Simulation summary

Mn$_{6}$FePt [P4/mmm, No. 123] by DFT (r2SCAN) → reflectivity (450 nm) 52 %, reflectivity (550 nm) 52 %, reflectivity (633 nm) 52 %, reflectivity (650 nm) 53 %
MgCoP$_{2}$O$_{7}$ [P$\bar{1}$, No. 2] by hybrid DFT (HSE06) → theoretical minimum direct band gap 4.95 eV
K$_{2}$SrNb$_{6}$Cl$_{18}$ [R$\bar{3}$, No. 148] by DFT (r2SCAN) → averaged K self-IFC 11 N/m, averaged Sr self-IFC 71 N/m, averaged Nb self-IFC 298 N/m, averaged Cl self-IFC 93 N/m
Ta$_{6}$InSn [Pm$\bar{3}$, No. 200] by DFT (r2SCAN) (remark: doubtful: the cell and its end members may not have kept one structure) → ΔE$_{mix}$ vs. Pm$\bar{3}$n Ta$_{3}$Sn and Pm$\bar{3}$n Ta$_{3}$In 3.889 meV/atom
Cr$_{3}$Ga$_{4}$ [C2/m, No. 12] by DFT (r2SCAN) → elastic stiffness C44 70.8 GPa, elastic stiffness C55 64.4 GPa, elastic stiffness C66 55.7 GPa, elastic stiffness C15 7.2 GPa, elastic stiffness C25 4.5 GPa, elastic stiffness C35 1.8 GPa
AlB2-type TiB$_{2}$ [P6/mmm, No. 191], dilute-limit Sb incorporation by DFT (r2SCAN) (remark: it replaces Ti) → solution energy referenced to the solute chemical potential at saturation 6.18 eV, ΔV 7.9 Å³ per solute atom
Cr$_{4}$CoNiB$_{4}$ [Pmmm, No. 47], +2% (100) biaxial strain, out-of-plane dimension fixed by OFR2 → electronic density of states near the Fermi level (within about 0.2 eV) 0.702 states/eV per atom
Au$_{3}$NbSe$_{4}$ [P$\bar{4}$3m, No. 215] by DFT-LDA → E$_{form}$ -0.13 eV per atom
BaMg$_{2}$BiSb [P3m1, No. 156] by r²SCAN+rVV10 → electron density-of-states effective mass 1.3 mₑ, electron effective density of states (Nc) at room temperature 3.7e+19 cm^-3, energy separation between the two lowest conduction bands 1.33 eV, hole effective mass 0.43 mₑ, m*$_{DOS}$,h 0.85 mₑ, effective DOS N$_{v}$ (T = 300 K) 2e+19 cm^-3
InGa$_{2}$P$_{3}$ [I$\bar{4}$m2, No. 119], -3% biaxial strain parallel to (001) by DFT (PBEsol) → strain energy per atom 16.20 meV/atom, average of the two in-plane principal stresses (tension taken as positive) -3.959 GPa
La6MgSn2S14 [P3], holes by r²SCAN with spin–orbit coupling → peak τ-scaled power factor σS²/τ at room temperature under the constraint abs(S) ≥ 100 μV K⁻¹ 4.4 ×10¹⁰ W/(m K² s)
GaSb(001)/Y$_{5}$Sn$_{3}$ interface by DFT (r2SCAN) → specific interface energy γ$_{i}$ -0.56 J m⁻²